Simulation summary

With r²SCAN, we obtain for Cu2GaS3 [Cc] (remark: metallic, and in good metals electrons carry most of the heat) a B/G of 2.71, a longitudinal elastic wave velocity (v_l) of 5.37 km/s, a transverse sound velocity of 2.67 km/s, a mean sound speed of 3.00 km/s, a Debye temperature (Θ_D) of 339 K and a minimum lattice thermal conductivity of 0.86 W/m·K.
Calculations on Nb2F13 [P-1] with r2SCAN+rVV10 yield a ΔE_hull of 81 meV/atom, an atomisation energy per atom of 4.30 eV atom⁻¹ and a calculated density of 3.56 g/cc.